First-principles data

formula; space group; case; theory; remark; result
MgTeO4; P2/c; substitutional N on the O site, at (x, y, z) = (0.28, 0.4, 0.07), Wyckoff 4g; r2SCAN with HSE06 band edges; further charges may be stable; "zero phonon line (hole capture at charge -1) 2.40 eV; relaxation energy (hole capture at charge -1) 1.09 eV; mean phonon energy (hole capture at charge -1) 60 meV; lower bound on the Huang Rhys factor (hole capture at charge -1) 18.0; classical barrier to nonradiative capture (hole capture at charge -1) 0.39 eV; emission peak if radiative (hole capture at charge -1) 1.31 eV"
ceria (CeO2); Fm-3m; interstitial Zn; hybrid DFT (HSE06); further charges may be stable; "zero phonon line (hole capture at charge +1) 3.00 eV; relaxation energy (hole capture at charge +1) 0.66 eV; mean phonon energy (hole capture at charge +1) 66 meV; lower bound on the Huang Rhys factor (hole capture at charge +1) 10.0; classical barrier to nonradiative capture (hole capture at charge +1) 2.08 eV; emission peak if radiative (hole capture at charge +1) 2.34 eV"